Computed values

formula  space group  theory  result
zinc-blende BeSe  No. 216  DFT-HSE06  conventional cell volume (Z = 4) 136.6 Å³
Au1 Ge1 Lu1  No. 186  PET-OMAD-S (machine-learned potential)  conventional cell volume 116.9 Å³; number of atoms in the cell 6